Simulation summary

With DFT-r2SCAN, we obtain for BaIn11Ga (C2/m) a bare Drude plasma energy of 5.45 eV, a minimum Drude plasma frequency over polarization directions of 5.27 eV, a position of the lowest plasmon resonance of 10.83 eV, a −ε_1/ε_2 at 633 nm of 1.4, an absorptance averaged over the solar spectrum in the opaque limit of 17 % and a visible transmittance T_vis at a film thickness of 10 nm of 14 %.
Calculations on intermetallic AgZnAl2 (#160) with DFT-r2SCAN yield a bare Drude plasma energy of 7.07 eV, a minimum Drude plasma frequency over polarization directions of 6.83 eV, a position of the lowest plasmon resonance of 12.79 eV, a −ε_1/ε_2 at 633 nm of 1.2, an absorptance averaged over the solar spectrum in the opaque limit of 18 % and a visible transmittance T_vis at a film thickness of 10 nm of 11 %.
With DFT-r2SCAN, we obtain for intermetallic Mg2TiAl5 (#139) a bare Drude plasma energy of 4.58 eV, a minimum Drude plasma frequency over polarization directions of 4.24 eV, a position of the lowest plasmon resonance of 15.05 eV, a −ε_1/ε_2 at 633 nm of 0.12, an absorptance averaged over the solar spectrum in the opaque limit of 35 % and a visible transmittance T_vis at a film thickness of 10 nm of 13 %.
Calculations on intermetallic Sr8Mg (#139) with DFT-r2SCAN yield a bare Drude plasma energy of 2.48 eV, a minimum Drude plasma frequency over polarization directions of 2.28 eV, a position of the lowest plasmon resonance of 5.98 eV, a −ε_1/ε_2 at 633 nm of 1.4, an absorptance averaged over the solar spectrum in the opaque limit of 31 % and a visible transmittance T_vis at a film thickness of 10 nm of 59 %.
With DFT-r2SCAN, we obtain for the lanthanum rhodium platinum phosphide La2RhPtP2 (#187) a bare Drude plasma energy of 3.41 eV, a minimum Drude plasma frequency over polarization directions of 0.79 eV, a position of the lowest plasmon resonance of 14.58 eV, an absorptance averaged over the solar spectrum in the opaque limit of 50 %, a visible transmittance T_vis at a film thickness of 10 nm of 45 % and a width of the hyperbolic frequency range of 0.03 eV.
With DFT-r2SCAN, we obtain for intermetallic HfTa2Mo (#71) a bare Drude plasma energy of 5.83 eV, a minimum Drude plasma frequency over polarization directions of 4.86 eV, a position of the lowest plasmon resonance of 14.11 eV, an absorptance averaged over the solar spectrum in the opaque limit of 39 %, a visible transmittance T_vis at a film thickness of 10 nm of 25 % and a width of the hyperbolic frequency range of 0.00 eV.
Calculations on intermetallic Sc4Zn2Ga5 (#10) with DFT-r2SCAN yield a bare Drude plasma energy of 3.94 eV, a minimum Drude plasma frequency over polarization directions of 3.29 eV, a position of the lowest plasmon resonance of 14.33 eV, an absorptance averaged over the solar spectrum in the opaque limit of 41 %, a visible transmittance T_vis at a film thickness of 10 nm of 28 % and a width of the hyperbolic frequency range of 0.00 eV.
Calculations on the palladium selenide PdSe2 (#60) with DFT-r2SCAN yield a bare Drude plasma energy of 2.63 eV, a minimum Drude plasma frequency over polarization directions of 2.52 eV, a position of the lowest plasmon resonance of 19.31 eV, a −ε_1/ε_2 at 633 nm of 0.25, an absorptance averaged over the solar spectrum in the opaque limit of 42 % and a visible transmittance T_vis at a film thickness of 10 nm of 36 %.
With DFT-r2SCAN, we obtain for ScZrRuRh (F-43m) a bare Drude plasma energy of 3.79 eV, a position of the lowest plasmon resonance of 12.49 eV, an absorptance averaged over the solar spectrum in the opaque limit of 43 %, a visible transmittance T_vis at a film thickness of 10 nm of 30 % and a mean ε2 over 800–2500 nm (interband only, no Drude term) of 46.
With DFT-r2SCAN, we obtain for the yttrium scandium zirconium antimonide YScZr2Sb2 (#107) a bare Drude plasma energy of 3.29 eV, a minimum Drude plasma frequency over polarization directions of 2.54 eV, a position of the lowest plasmon resonance of 15.86 eV, an absorptance averaged over the solar spectrum in the opaque limit of 49 %, a visible transmittance T_vis at a film thickness of 10 nm of 35 % and a width of the hyperbolic frequency range of 0.00 eV.
Calculations on the calcium germanide CaGe3 (#139) with DFT-r2SCAN yield a bare Drude plasma energy of 4.82 eV, a minimum Drude plasma frequency over polarization directions of 3.50 eV, a position of the lowest plasmon resonance of 15.46 eV, a −ε_1/ε_2 at 633 nm of 0.66, an absorptance averaged over the solar spectrum in the opaque limit of 30 % and a visible transmittance T_vis at a film thickness of 10 nm of 23 %.
Calculations on Sr3Ir2Ge3 (Cmcm) with DFT-r2SCAN yield a bare Drude plasma energy of 2.85 eV, a minimum Drude plasma frequency over polarization directions of 1.44 eV, a position of the lowest plasmon resonance of 13.34 eV, a −ε_1/ε_2 at 633 nm of 0.05, an absorptance averaged over the solar spectrum in the opaque limit of 48 % and a visible transmittance T_vis at a film thickness of 10 nm of 41 %.